At the r2SCAN level, AlB2-type TiB2 (P6/mmm) shows a real part of the dielectric function at 633 nm of -0.08 and an imaginary relative permittivity (2nk) at 633 nm of 24. According to r2SCAN+rVV10, Sn4SbSeS2 (P2/m) has a real part of the dielectric function at 633 nm of -0.61 and an imaginary relative permittivity (2nk) at 633 nm of 44.